Computed values

Within r2SCAN+SOC, SrB4Se7 (Pmn21) is found to have a r2SCAN band gap with spin-orbit coupling of 2.54 eV.
Ga on Si's site next to interstitial H in diamond cubic Si (Fd-3m) was studied in DFT (r2SCAN), where its complex binding energy (Ga_Si⁻ + H_i⁺ -> (Ga_Si–H_i)⁰, energy released on pairing) equals 0.97 eV.